First-principles data

r2SCAN+rVV10 with HSE06 band edges gives a WTeS/MoTeS heterobilayer a conduction band lineup (WTeS measured from MoTeS) of 0.321 eV. r²SCAN gives AuGaCr4S8 (space group F-43m) (at 600 K) a 50% quantile of the κL-weighted phonon frequency distribution for a 100 nm grain size of 114 cm^-1 and a 90% quantile of the κL-weighted phonon frequency distribution for a 100 nm grain size of 207 cm^-1.